Simulation summary

We ran r2SCAN on the (1 0 0) Ca3La2Si4 surface in P21/c, No. 14 (outermost layer Si, subsurface La) and found that its mean in-plane tensile surface stress is -0.4 N/m.